* CuRu3O12 in R3c: r²SCAN+U net magnetization 0.06 μB per atom